{"compound": "V2H", "space_group": "P42/nnm", "method": "r²SCAN", "net magnetization [μB per atom]": 0.00}